tetragonal AgInSe2(110) with a NaCl-type ThGe(100) overlayer / r2SCAN+rVV10 / minimum interfacial distance: 2.51 Å / interface dipole: -0.94 eV
orthorhombic intermetallic TaPt2 in Cmcm, No. 63 / PBEsol + spin-orbit coupling / electron-phonon coupling parameter λ_ep: 0.38 / proportion of the total e-ph coupling strength λ carried by the three lowest-lying branches: 40 % / superconducting T_c: 0.10 K / T_c^aniso: 0.11 K / superconducting transition temperature from the McMillan formula: 0.13 K / Allen-Dynes superconducting critical temperature: 0.13 K